Simulation summary

We ran r2SCAN on the (001) surface of Zr3Co2Zn in P4/mmm and found that its surface energy is 1.86 J/m2.

We ran r2SCAN on a (301) slab of Ti2ReB2 in P4/mbm, no. 127 and found that its surface energy is 3.64 J/m2.

When the (10-11) surface of Ti6Sn2N in P-3m1 (ending in 2 Ti over TiSn) is calculated with r2SCAN, the surface energy is 1.87 J/m2.

We ran r2SCAN on a (021) slab of Mn5Fe in Cmmm, no. 65 and found that its surface energy is 2.02 J/m2.

When a (101) slab of ZrCoSi in Pnma, no. 62 is calculated with r2SCAN, the surface energy is 1.95 J/m2.

When a (110) slab of La2BeB7 in P4bm, no. 100 is calculated with r2SCAN, the surface energy is 1.96 J/m2.

When a (12-32) slab of Sc3CrO6 in R-3, no. 148 is calculated with r2SCAN, the surface energy is 1.70 J/m2.

We ran SevenNet-l3i5 (machine-learned potential) on a (010) slab of KAuSe in Cmcm, no. 63 (4.1 Å thick film) and found that its surface energy is 0.17 J/m2.

We ran r2SCAN+rVV10 on a (001) slab of La4Bi2O in I4/mmm, no. 139 and found that its surface energy is 0.55 J/m2.

We ran r2SCAN+rVV10 on a (11-20) slab of InAl4Bi2Sb3 in R3m, no. 160 and found that its surface energy is 0.63 J/m2.

We ran r2SCAN+rVV10 on the (10-11) surface of Hg3P2I2 in R-3m and found that its surface energy is 0.30 J/m2.

When a (010) slab of NbPS in Immm, no. 71 (top layer P, then Nb2S2) is calculated with r2SCAN, the surface energy is 0.58 J/m2.

We ran r2SCAN+U on a (010) slab of Y3CoO6 in Cmc21, no. 36 (top layer 2 O, then O and 3 Y) and found that its surface energy is 1.79 J/m2.

When a (211) slab of ZrB4 in P4/mbm, no. 127 is calculated with r2SCAN+rVV10, the surface energy is 1.59 J/m2.

We ran r2SCAN on the (10-12) surface of Sc2SnO in P3121 and found that its surface energy is 1.20 J/m2.

We ran PET-OMAD-S (machine-learned potential) on the (11-20) surface of Y2PTe in R-3m (6.1 Å film) and found that its surface energy is 1.24 J/m2.

We ran r2SCAN on a (010) slab of Hf6Zr3N in Cmc21, no. 36 and found that its surface energy is 1.99 J/m2.

When a (100) slab of Er4Mg7Ge6 in C2/m, no. 12 (alternative termination) is calculated with r2SCAN, the surface energy is 0.89 J/m2.

When a (10-14) slab of NaVO3 in R3c, no. 161 is calculated with r2SCAN+rVV10 (remark: may be polar), the surface energy is 1.93 J/m2.

We ran PBEsol on a (100) slab of Pt8Ni in I4/mmm, no. 139 (16.5 Å thick film) and found that its surface energy is 2.40 J/m2.

When the (102) surface of KAgY2F8 in P21/m is calculated with r2SCAN, the surface energy is 0.54 J/m2.

When the (01-1) surface of Cu2ZnSiTe2Se2 in P1 is calculated with r2SCAN, the surface energy is 0.38 J/m2.

When the (40-1) surface of NiCr2Se4 in C2/m (ending in Se over Cr, Se and Ni) is calculated with r2SCAN, the surface energy is 0.66 J/m2.

We ran r2SCAN on a (10-10) slab of hexagonal ReB2 in P63/mmc, no. 194 (top layer ReB2, then ReB2) and found that its surface energy is 3.38 J/m2.

We ran r2SCAN on a (11-1) slab of BeV2O6 in P2, no. 3 (remark: may be polar) and found that its surface energy is 0.74 J/m2.

We ran r2SCAN on a (010) slab of MnNi3Ga in Cmmm, no. 65 and found that its surface energy is 1.93 J/m2.

We ran r2SCAN on a (100) slab of BaCuSF in P4/nmm, no. 129 (top layer BaCuSF, then BaCuSF) and found that its surface energy is 0.51 J/m2.

We ran r2SCAN+rVV10 on the (10-10) surface of Cs3Nb2Br9 in P63/mmc (ending in Br over half a plane of Cs and 4 Br) and found that its surface energy is 0.18 J/m2.

We ran r2SCAN+rVV10 on the (111) surface of KNa2BiTe3 in P213 (remark: may be polar) and found that its surface energy is 0.38 J/m2.

When the (103) surface of Mg2CuGa4 in P4/mmm is calculated with r2SCAN, the surface energy is 0.64 J/m2.

We ran r2SCAN on a (10-12) slab of hexagonal MnNiGa in P63/mmc, no. 194 and found that its surface energy is 1.56 J/m2.

We ran r2SCAN+rVV10 on a (100) slab of BaPdAlSi2 in I-4m2, no. 119 (4.3 Å thick film) (remark: doubtful: it includes the strain energy of another functional's geometry) and found that its surface energy is 1.00 J/m2.